DFT results

Cd3 Cl8 Li2 in R$\bar{3}$m | r2SCAN+rVV10 | volume of the unit cell (hexagonal axes): 916.5 Å³ | number of formula units Z: 3